Computed values

Crystal  Space group  Case  Functional  Remark  Sommerfeld coefficient γ [mJ/(mol K²)]  expt.
Sc₆RuSe₂  No. 189  -  PBEsol+DMFT  -  17.541  -
TaRh₂Al  No. 225  -  PBEsol+DMFT  -  10.460  -
ZrWCoSi₂  No. 119  biaxially strained by +1.5% in the (110) plane  PBEsol+DMFT  -  26.240  -
V₂CGe MAX phase  -  -  PBEsol+DMFT  -  8.096  Sommerfeld coefficient 19 mJ/(mol K²) (MAX phase, low-temperature heat capacity)
Ca₃V₂O₇  No. 139  -  PBEsol+DMFT  -  16.84  -
VWPt2  C2/m  -  PBEsol+DMFT  -  9.388  -
Mg₂CoSn  No. 194  -  PBEsol+DMFT  -  7.388  -
ZrV2S5Se  Cm  -  PBEsol+DMFT  -  38.214  -
FeRu₃  No. 139  -  PBEsol+DMFT  not the ground state  22.568  -
ZrCoAl₅  No. 123  -  PBEsol+DMFT  -  5.635  -
Ti₄Fe₂As₃  -  (010)-oriented slab, ~11 Å thick ({10-10} of the parent hexagonal lattice), outermost Ti replaced by Zr  PBEsol+DMFT  -  51.057  -
Y₆FeSn₂ (10-10) surface  No. 189  t_film = 13.9 Å  PBEsol+DMFT  -  23.958  -